DFT results

ordered Mg$_{0.25}$Zn$_{0.75}$S (I$\bar{4}$2m) by DFT-r2SCAN (remark: signs depend on the cell's orientation) → piezoelectric stress coefficient e$_{14}$ -0.19 C m⁻², piezoelectric stress coefficient e$_{36}$ -0.18 C m⁻²
Sr$_2$AlWO$_6$ (Fm$\bar{3}$m) by DFT-r2SCAN → formation enthalpy -3.0 eV per atom
Ba2MnF7 (P21/c) by r2SCAN+U → calculated direct gap E$_g$^dir 2.65 eV
FeCo$_7$ (Pmmm) by PET-OMat-S (machine-learned potential) (remark: without LO-TO splitting) → highest-frequency Γ mode without LO–TO splitting 268 cm⁻¹